- Rb₂UO₄ (I4/mmm, #139): HSE06 theoretical Eg^dir 3.96 eV, theoretical band gap including spin-orbit coupling 3.11 eV
- Ta₂VN₃ (P6̄, #174): r²SCAN lowest optical-branch frequency at the BZ center (negative for an imaginary mode) 152.7 cm^-1
- YPt₅ (P6/mmm, #191): revPBE formation energy -0.67 eV/atom
- NaIF₆ (R3̄, #148): HSE06 magnetic moment per atom 0.00 Bohr magnetons per atom
- CeNiBN (P4/nmm, #129): PBE V/N 12.2 Å3/atom
- NaZnScTe3 (Cmcm): r2SCAN+rVV10 V/N 28.0 Å3/atom
- α-Ta₅Si₃: r2SCAN+rVV10 magnetic moment per atom 0.00 Bohr magnetons per atom
- ScTi₂N₃ (P3̄m1, #164): r²SCAN theoretical density 5.05 g/cc, energy above the convex hull of competing phases -3 meV/atom, cohesive energy (E_coh) 6.65 eV/atom, electronic DOS g(EF) 0.32 per eV per atom